Simulation summary

Task: estimate the DFT-r2SCAN result for Ti2AlSi2 [P4/mbm].
Answer: interband ε2 at 3 eV 16 and interband ε2 at 5 eV 12

Q: What does r2SCAN+rVV10 give for the NiAl (110)/Al-terminated Ti₂AlC (0001) interface?
A: The work of separation is 2.85 J m-2, the interfacial work of adhesion (bounded above by 2γ of the metal) is 2.85 J m-2, the angle of contact is 64.8 degrees and the interface spacing is 2.08 Å.

Q: What does DFT-r2SCAN give for RuIr2Te6 [C2/m]?
A: The average atomic basin volume of ruthenium from Bader analysis is 17.9 Å^3, the average atomic basin volume of iridium from Bader analysis is 20.6 Å^3 and the average atomic basin volume of tellurium from Bader analysis is 26.2 Å^3.

Q: What does AMSET without the carriers' screening of phonons (r2SCAN's bands fitted to HSE06's, with spin-orbit coupling) give for tetragonal Sr₄BiNTe [P4/nmm] (temperature: 600, bands: hse06, carriers: holes, doping: 19)?
A: The p-type Seebeck coefficient S (10¹⁹ cm⁻³, 600 K, AMSET) is 367 uV/K, the p-type PF_max (AMSET, 600 K) is 5.1 μW/(cm K²), the peak thermoelectric power factor (PF) for holes along the most favorable axis calculated with AMSET at 600 K is 6.7 μW/(cm K²), the thermoelectric power factor (PF) anisotropy ratio, best/worst axis, with hole doping optimized for the best axis (AMSET, T = 600 K) is 3.1 and the ZT_max (p-type, T = 600 K, κph assumed) is 0.23.